Compound	Space group	Theory	Result
N2TiZn	#122	DFT-HSE06	cell volume V 191.7 Å³; number of formula units Z 4; volume per atom 11.98 Å³
HfO3Ra	#221	DFT-PBEsol	cell volume V 73.90 Å³; number of atoms in the cell 5